Calculated properties

cadmium indium selenide (CdIn2Se4) (I-42m, no. 121) was studied in r2SCAN+rVV10, where its nearest-neighbour In–Se distance equals 2.60 angstrom and its nearest-neighbour Cd–Se distance equals 2.65 angstrom.